Simulation summary

Crystal & Symmetry & Method & Remark & Result \\
\hline
cubic SrGeCl₆ & Fm3̄m, #225 & BEEF-vdW & - & unit-cell volume (32 atoms) 1156 Å³; volume per atom 36.14 Å³ \\
monoclinic PtBi₂O₆ & P2₁/c, #14 & r2SCAN+rVV10 & - & volume of the unit cell (Z = 4) 474.5 Å³ \\
Ba2MgTeO6 & Fm-3m & DFT-r2SCAN & - & conventional cell volume (Z = 4) 538.8 Å³ \\
TiMo3N2 & Imm2 & SevenNet-0 (machine-learned potential) & - & unit cell volume 148.4 Å³; number of atoms in the cell 12; volume per atom 12.36 Å³ \\
tetragonal ZnCuO₂ & P4̄m2, #115 & MACE-MPA-0 (machine-learned potential) & - & unit-cell volume 48.40 Å³; number of formula units Z 1; volume per atom 12.10 Å³ \\
rhombohedral NiPtF₂ & R3̄m, #166 & PET-OMat-S (machine-learned potential) & - & unit cell volume (hexagonal axes, Z = 3) 195.6 Å³ \\
hexagonal In₃Ti₂Hf₃ & P6₃/mcm, #193 & DFT-PBEsol & - & unit cell volume 322.1 Å³; number of formula units Z 2 \\
orthorhombic In₂Sc₂YN₅ & Cmcm, #63 & DFT-r2SCAN & - & volume of the unit cell 506.7 Å³; number of formula units Z 4 \\
ErAgSi & P-62m & DFT-PBEsol & - & volume of the unit cell (Z = 3) 172.9 Å³ \\
trigonal Ti₃S₂Se₄ & P3̄m1, #164 & rVV10 & - & volume of the conventional unit cell 192.7 Å³; number of atoms in the cell 9 \\
Ga3NPAs & P3m1 & PET-OMat-S (machine-learned potential) & - & cell volume (6 atoms) 111.8 Å³ \\
trigonal Ti₇MgLa₁₀O₃₀ & P3, #143 & r2SCAN+rVV10 & - & unit cell volume 587.0 Å³; number of atoms in the cell 48 \\
ZnCrO4 & Cmcm & DFT-r2SCAN & - & volume of the conventional unit cell 286.1 Å³; number of atoms in the cell 24 \\
rhombohedral Cd₂SSe & R3̄m, #166 & PET-OMat-S (machine-learned potential) & - & unit-cell volume (hexagonal axes) 267.2 Å³; number of formula units Z 3 \\
La3MnBr3 & Pm-3m & DFT-PBE & not the ground state & volume of the unit cell 225.8 Å³; number of atoms in the cell 7 \\
cubic MoW₇ & Im3̄m, #229 & DFT-r2SCAN & - & conventional cell volume 254.2 Å³; number of formula units Z 2 \\
tetragonal Mn₂HfAs₂ & I4/mmm, #139 & rSCAN & - & volume of the conventional unit cell (10 atoms) 146.8 Å³ \\
orthorhombic AgPtCaSr & Amm2, #38 & DFT-r2SCAN & - & volume of the unit cell 211.9 Å³; number of formula units Z 2 \\
orthorhombic Sr₃Li₄Ge₄ & Immm, #71 & r2SCAN+rVV10 & - & volume of the unit cell 504.9 Å³; number of formula units Z 2 \\
tetragonal NiWSrP₂ & I4̄m2, #119 & DFT-r2SCAN & - & conventional cell volume 186.3 Å³; number of formula units Z 2; volume per atom 18.63 Å³ \\
cubic MoV & Fd3̄m, #227 & PET-OMAD-S (machine-learned potential) & - & unit cell volume 225.6 Å³; number of formula units Z 8; volume per atom 14.10 Å³ \\
BiTeS & C2/m & DFT-PBEsol & - & unit cell volume 355.5 Å³; number of formula units Z 4 \\
orthorhombic PtNi₃Co₄B₄ & Amm2, #38 & DFT-PBEsol & - & cell volume (Z = 2) 213.4 Å³ \\
hexagonal AlZr₄N₃ & P6₃/mmc, #194 & DFT-PBE & - & cell volume V 228.8 Å³; number of formula units Z 2 \\
K2CdGeTe4 & I-4 & DFT-PBEsol & - & volume of the unit cell 587.3 Å³; number of atoms in the cell 16 \\
cubic SnSrBr₆ & Fm3̄m, #225 & DFT-HSE06 & - & cell volume V (Z = 4) 1443 Å³ \\
trigonal InBSb₂ & P3m1, #156 & revPBE & - & unit cell volume (Z = 1) 110.6 Å³ \\
TiNbMn & I4mm & DFT-r2SCAN & - & volume of the conventional unit cell (6 atoms) 89.28 Å³; volume per atom 14.88 Å³ \\
trigonal Sn₂Ir₂Mg & P3̄m1, #164 & PET-OMat-S (machine-learned potential) & - & volume of the unit cell (Z = 1) 96.67 Å³ \\
tetragonal CoFe₂Ge & P4/mmm, #123 & MACE-MPA-0 (machine-learned potential) & - & cell volume V (Z = 1) 47.59 Å³ \\
orthorhombic PtRhIr₂Ca₄N₄ & Fmmm, #69 & PET-OMat-S (machine-learned potential) & - & cell volume V 812.4 Å³; number of atoms in the cell 48; volume per atom 16.93 Å³ \\
BeTiN2 & I-42d & r2SCANh & - & conventional cell volume 157.0 Å³; number of atoms in the cell 16 \\